DFT results

Ca2InO6V [P2_1/c]
functional: DFT-r2SCAN
vibrational entropy at 50 K: 10 J/(mol K)
vibrational entropy at 100 K: 45 J/(mol K)
vibrational entropy at 200 K: 129 J/(mol K)
vibrational entropy at 298 K: 201 J/(mol K)
vibrational entropy at 600 K: 354 J/(mol K)
vibrational entropy at 1000 K: 476 J/(mol K)

As3In2Rb2 [C2/m]
functional: r²SCAN+rVV10
E_hull: 39 meV/atom
cohesive energy E_c: 2.80 eV per atom
DOS at the Fermi level: 0.09 per eV per atom
γ_bare: 1.54 mJ/(mol K²)
volumetric mass density: 4.79 g/cc

IrPt2Ge4 [C2/m]
functional: DFT-r2SCAN
E_hull: 38 meV/atom
cohesive energy E_c: 5.23 eV per atom
DOS at the Fermi level: 0.23 per eV per atom
γ_bare: 3.78 mJ/(mol K²)
volumetric mass density: 12.2 g/cc
energy of formation including the spin-orbit interaction: -0.346 eV per atom

Ti3Se4 [C2/m], -0.75% uniaxial strain along [001]
functional: PBEsol+DMFT
electronic specific heat coefficient: 26.299 mJ/(mol K²)

Fe2Te3 [R-3]
functional: PBEsol+DMFT
electronic specific heat coefficient: 33.820 mJ/(mol K²)

CoNi4Zn [P4/mmm]
functional: DFT-r2SCAN
E_hull: 38 meV/atom
cohesive energy E_c: 4.19 eV per atom
DOS at the Fermi level: 0.77 per eV per atom
γ_bare: 10.86 mJ/(mol K²)
volumetric mass density: 9.14 g/cc

Al2N6W3 [Cm]
functional: r²SCAN, harmonic
high-to-low edge ratio of the lowest-lying vibrational band gap at the r2SCAN level (1 if no gap opens): 1
r2SCAN-calculated energy of zero-point motion: 86.8 meV/atom
r2SCAN phonon entropy S_ph(298 K): 143 J/(mol K)

AlBa12Ga6 [C2/m]
functional: DFT-r2SCAN
E_hull: 69 meV/atom
cohesive energy E_c: 2.65 eV per atom
DOS at the Fermi level: 0.66 per eV per atom
γ_bare: 29.6 mJ/(mol K²)
volumetric mass density: 4.23 g/cc

LaNi3Pd2 [P6/mmm]
functional: DFT-r2SCAN
E_hull: 87 meV/atom
cohesive energy E_c: 4.70 eV per atom
DOS at the Fermi level: 0.71 per eV per atom
γ_bare: 10.08 mJ/(mol K²)
volumetric mass density: 9.15 g/cc

Hf3P4V4 [Immm]
functional: DFT-r2SCAN
E_hull: 90 meV/atom
cohesive energy E_c: 5.72 eV per atom
DOS at the Fermi level: 0.59 per eV per atom
γ_bare: 15.2 mJ/(mol K²)
volumetric mass density: 8.84 g/cc
energy of formation including the spin-orbit interaction: -1.054 eV per atom

Ni2Al3 in which zinc replaces 3 of 8 nickel atoms
functional: DFT-r2SCAN
ΔV/V on formation from the elements: 0.43 %
formation energy relative to the pure elements: -0.3820 eV/atom
E(compound) − E(competing phases): 0.0262 eV/atom

Hf5Ti [P-62m]
functional: DFT-r2SCAN
E_hull: 26 meV/atom
cohesive energy E_c: 6.06 eV per atom
DOS at the Fermi level: 0.69 per eV per atom
γ_bare: 9.78 mJ/(mol K²)
volumetric mass density: 12.09 g/cc
energy of formation including the spin-orbit interaction: 0.020 eV per atom

IrMn3 [Pmmn]
functional: DFT-r2SCAN
E_hull: 21 meV/atom
cohesive energy E_c: 4.55 eV per atom
DOS at the Fermi level: 0.55 per eV per atom
γ_bare: 5.16 mJ/(mol K²)
volumetric mass density: 10.45 g/cc
energy of formation including the spin-orbit interaction: -0.339 eV per atom
measured: IrMn3 (L12 (AuCu3 type), Pm-3m): density = 11070 kg/m³, or 11.07 g/cm³

BiPb2Se6Ti [R-3], -3% biaxial strain in the (0001) plane
functional: PBEsol+DMFT
electronic specific heat coefficient: 8.89 mJ/(mol K²)

Al4YZr [F-43m]
functional: DFT-r2SCAN
E_hull: 28 meV/atom
cohesive energy E_c: 4.60 eV per atom
DOS at the Fermi level: 0.30 per eV per atom
γ_bare: 4.32 mJ/(mol K²)
volumetric mass density: 4.23 g/cc

NiCu [Pm-3m]
functional: PBEsol+DMFT
electronic specific heat coefficient: 16.928 mJ/(mol K²)